DFT results

With HSE06, we obtain for K2S2O7 (space group C2/c) a computed least direct gap of 7.54 eV and a computed band gap with spin-orbit coupling of 7.50 eV.